DFT results

Q: What does HSE give for PbPtI6 (R-3)?
A: The theoretical smallest direct gap is 1.25 eV.

Task: estimate the HSE result for FeZrTe (F-43m).
Answer: theoretical smallest direct gap 2.57 eV

Task: estimate the HSE result for KBaMg3As3 (P4/nmm).
Answer: theoretical smallest direct gap 1.63 eV

Task: estimate the HSE result for Sb3S4Cl (P21/m).
Answer: theoretical smallest direct gap 1.81 eV and theoretical fundamental gap including spin–orbit effects 1.72 eV